First-principles data

- CrB2O4 [#14]: r2SCAN+U mass density 3.32 g cm⁻³, formation energy ΔEcp relative to the most competing phases 52 meV/atom
- Sc5Ge3 [#193]: r2SCAN mass density 4.57 g cm⁻³, formation energy ΔEcp relative to the most competing phases -107 meV/atom, atomisation energy per atom 4.89 eV/atom, DOS(EF) 0.55 per eV per atom
- Cu2Fe(CN)4 [#12]: r2SCAN mass density 2.92 g cm⁻³, formation energy ΔEcp relative to the most competing phases 345 meV/atom, atomisation energy per atom 5.33 eV/atom
- CdCl2 [#164]: r2SCAN+rVV10 mass density 4.11 g cm⁻³, formation energy ΔEcp relative to the most competing phases -133 meV/atom, atomisation energy per atom 2.75 eV/atom [observed: CdCl2 (R-3m): cohesive energy = 177.6 kcal/mol (298 K); CdCl2 (hexagonal, R-3m): density = 4.05 g/cm³]
- Li4Co5O10 [#12]: r2SCAN+U mass density 4.99 g cm⁻³, formation energy ΔEcp relative to the most competing phases 21 meV/atom
- SrZn2Ge2 [#139]: r2SCAN mass density 5.96 g cm⁻³, formation energy ΔEcp relative to the most competing phases -14 meV/atom, atomisation energy per atom 2.92 eV/atom, DOS(EF) 0.17 per eV per atom
- NaCaIBr2 [C2/m]: r2SCAN+rVV10 mass density 3.41 g cm⁻³, formation energy ΔEcp relative to the most competing phases 22 meV/atom, atomisation energy per atom 3.50 eV/atom
- LiFeS2 [#122]: r2SCAN mass density 2.67 g cm⁻³, atomisation energy per atom 3.99 eV/atom
- calcite-type CdCO3: PBEsol mass density 4.988 g cm⁻³, mean nearest-neighbour distance 1.493 Å, lattice parameter a 4.952 Å, c 16.22 Å, average distance d_avg from Cd to the 6 nearest atoms 2.296 Å [observed: density = 4.96 g/cm³ (otavite, calcite type, specific gravity), a = 4.923, c = 16.287 Å (calcite type)]
- Mg2Ni6B [#123]: r2SCAN mass density 6.75 g cm⁻³, formation energy ΔEcp relative to the most competing phases 37 meV/atom, atomisation energy per atom 4.37 eV/atom, DOS(EF) 0.72 per eV per atom
- LiNiAl2 [#225]: PBE mass density 3.89 g cm⁻³, formation energy ΔEcp relative to the most competing phases -26 meV/atom, atomisation energy per atom 3.78 eV/atom, DOS(EF) 0.26 per eV per atom
- K2Pd3O4 [#166]: r2SCAN mass density 4.77 g cm⁻³, formation energy ΔEcp relative to the most competing phases 77 meV/atom, atomisation energy per atom 3.70 eV/atom